An indium substitutional on cadmium (In_Cd) in Cd3 Te4 Zn1 in P-43m, No. 215 (in the growth that favours it most) was studied in r2SCAN+rVV10 with HSE06 band edges, where its formation energy in the +1 charge state with the Fermi level at the valence band maximum equals -0.78 eV, its formation energy in the 0 charge state with the Fermi level at the valence band maximum equals 0.92 eV and its formation energy in the -1 charge state with the Fermi level at the valence band maximum equals 2.73 eV.
Hydrogen in an interstitial position (H_i) in Al1 Cd1 S1 Sb1 in R3m, No. 160 (in the growth that favours it most) was studied in r2SCAN+rVV10 with HSE06 band edges, where its formation energy in the +1 charge state with the Fermi level at the valence band maximum equals 1.33 eV and its formation energy in the -1 charge state with the Fermi level at the valence band maximum equals 2.49 eV.